DFT results

SevenNet-0 (machine-learned potential) gives IrCoNi2Si4 (Pm) a unit cell volume (Z = 1) of 100.9 Å³ and a volume per atom of 12.62 Å³.

DFT-PBE predicts that AuCoSe2 (R3m) has a volume of the conventional unit cell (hexagonal axes) of 259.1 Å³ and a number of atoms in the cell of 12.

r²SCAN+rVV10 predicts that PdSCl (C2/m) has a unit cell volume of 253.7 Å³ and a number of atoms in the cell of 12.

r²SCAN+rVV10 gives MgSb2SiTe6 (P-3) a volume of the conventional unit cell of 1913 Å³, a number of formula units Z of 6 and a volume per atom of 31.89 Å³.